barium strontium cadmium sulfide Ba₂SrCdS₄ (P2/m)
functional: AM05
unit-cell volume (Z = 1): 221.4 Å³

rock-salt RbH (Fm-3m)
functional: r2SCAN meta-GGA
unit cell volume (8 atoms): 216.5 Å³
volume per atom: 27.06 Å³

Ta2Se5 (P21/m)
functional: r2SCAN+rVV10
conventional cell volume: 309.3 Å³
number of formula units Z: 2

SrMgO2 (P4/nmm)
functional: SevenNet-l3i5 (machine-learned potential)
conventional cell volume: 113.8 Å³
number of atoms in the cell: 8